Computed values

monolayer HfS2 on PdTe2 by r2SCAN+rVV10 → work of adhesion W_adh for rigid separation 0.258 J/m2, vertical separation d_z at the interface 3.38 Å, WF of the contact 4.788 eV, vacuum level change (sheet-covered minus bare surface) 0.380 eV
1L MoS2 supported on Cd(0001) by r2SCAN+rVV10 → work of adhesion W_adh for rigid separation 0.506 J/m2, vertical separation d_z at the interface 3.11 Å, WF of the contact 3.85 eV, vacuum level change (sheet-covered minus bare surface) 0.621 eV